Sc8Ru2Pt (Imm2) by r2SCAN meta-GGA → energy above hull 26 meV/atom, cohesive energy 5.13 eV/atom, states at Fermi level 1.02 per eV per atom, unenhanced Sommerfeld coefficient 26.3 mJ/(mol K²), density 5.65 g/cm³, formation energy with spin-orbit coupling -0.540 eV/atom
V4Cr5Al (P4/mmm) by r2SCAN meta-GGA → energy above hull 89 meV/atom, cohesive energy 3.99 eV/atom, states at Fermi level 0.82 per eV per atom, unenhanced Sommerfeld coefficient 19.3 mJ/(mol K²), density 6.20 g/cm³
Pd5Te2 (C2/c) by r2SCAN meta-GGA → energy above hull 72 meV/atom, cohesive energy 3.81 eV/atom, states at Fermi level 0.54 per eV per atom, unenhanced Sommerfeld coefficient 8.82 mJ/(mol K²), density 10.35 g/cm³, formation energy with spin-orbit coupling -0.221 eV/atom
Lu3Ni2Ge3 (Cmcm) by r2SCAN meta-GGA → energy above hull 0.0 meV/atom, cohesive energy 5.09 eV/atom, states at Fermi level 0.29 per eV per atom, unenhanced Sommerfeld coefficient 5.44 mJ/(mol K²), density 10.05 g/cm³